First-principles data

With PW91, we obtain for fluorite-type ScH2 (Fm-3m) a unit cell volume of 108.6 Å³ and a number of formula units Z of 4.